First-principles data

Calculations on MgZn<sub>2</sub>S<sub>3</sub> in I-4m2 (+1.5% shear strain between [001] and [110]) with vdW-DF-cx yield an elastic strain energy of 0.488 meV/atom and a shear component of the stress tensor of 0.528 GPa.
With PET-MAD-S 1.6 (machine-learned potential), we obtain for NaClF in I4/mmm (-0.8% biaxial strain in the (110) plane) an elastic strain energy of 0.403 meV/atom and a mean biaxial stress (tension positive) of -0.497 GPa.
Calculations on Tl<sub>3</sub>VSe<sub>4</sub> in I-43m (+4.5% biaxial strain in the (111) plane) with PET-OMAD-S (machine-learned potential) yield an elastic strain energy of 5.671 meV/atom and a mean biaxial stress (tension positive) of 0.939 GPa.
With PET-MAD-S 1.6+D3(BJ) (machine-learned potential), we obtain for InN in F-43m (+2.4% uniaxial strain along [111], other dimensions held) an elastic strain energy of 6.798 meV/atom and an applied uniaxial stress (σ > 0 for tension) of 5.858 GPa.